{"compound": "Na4GeO4", "space_group": "P-1, #2", "method": "a learned potential, Reuss's bound at 300 K, on a structure that the potential relaxed and DFT didn't", "Reuss bulk modulus at 300 K by a learned potential [GPa]": 55.6}
{"compound": "MoReSi2", "space_group": "P-6m2", "method": "a learned potential, Reuss's bound at 300 K, on a structure that the potential relaxed and DFT didn't", "Reuss bulk modulus at 300 K by a learned potential [GPa]": 221.4}